{"compound": "Nb₄B₂SnO", "space_group": "P6̄m2", "method": "SOGGA", "electronic DOS in a window of about ±0.2 eV centered on the Fermi energy [states/eV per atom]": 0.441}
{"compound": "Zn₃SnSb₃", "space_group": "R3̄", "method": "HSE06", "computed band gap [eV]": 0.0}
{"compound": "Li₄Ce₃Se₈", "space_group": "R3̄m", "method": "r²SCAN+rVV10", "valence-band separation E_v1 − E_v2 [eV]": 0.12}
{"compound": "CrPd₆Pt", "space_group": "P4/mmm", "method": "r²SCAN", "mean atomic volume [Å3/atom]": 15}